Computed values

HSE06 predicts that Ba2TmCu3O6 in P4/mmm, #123 has a net magnetic moment μ of 0.33 μB per atom.

r²SCAN predicts that VCoIr2 in P4/mmm has a net magnetic moment μ of 0.00 μB per atom.